First-principles data

We ran r2SCAN on orthorhombic RbNiO [Cmcm, No. 63] and found that its volume of the conventional unit cell is 271.6 Å³ and its number of atoms in the cell is 12.